Calculated properties

With r²SCAN, we obtain for ordered inverse spinel Mg2TiO4 (at 600 K) a third-order anharmonic force in classically sampled thermal configurations as a percent of the harmonic force of 21, a percentage of the inverse lifetime of heat-carrying phonons due to four-phonon collisions of 7 and a percentage contribution of tunneling to thermal conductivity of 19.

With r²SCAN, we obtain for Zn4MnSe5 [Cm] (at 300 K) a third-order anharmonic force in classically sampled thermal configurations as a percent of the harmonic force of 22, a percentage of the inverse lifetime of heat-carrying phonons due to four-phonon collisions of 17 and a percentage contribution of tunneling to thermal conductivity of 1.

Calculations on Sr2MgBiSb [Cmc21] (at 600 K) with r2SCAN+rVV10 yield a third-order anharmonic force in classically sampled thermal configurations as a percent of the harmonic force of 27, a percentage of the inverse lifetime of heat-carrying phonons due to four-phonon collisions of 11 and a percentage contribution of tunneling to thermal conductivity of 11.

Calculations on MnFe3Te4 [Cm] (at 300 K) with r²SCAN yield a third-order anharmonic force in classically sampled thermal configurations as a percent of the harmonic force of 23, a percentage of the inverse lifetime of heat-carrying phonons due to four-phonon collisions of 12 and a percentage contribution of tunneling to thermal conductivity of 2.